Calculated properties

1. PrCuO2 in R-3m: r2SCAN hole polaron coupling constant α 3.3, electron Fröhlich coupling constant 1.9